First-principles data

Crystal; Symmetry; Method; Elastic modulus [GPa]
FeN2; Pnnm; r²SCAN; 366
CsBaInThTe5; Cmc21; r²SCAN+rVV10; 28
BiTlMg; No. 62; r²SCAN+rVV10; 39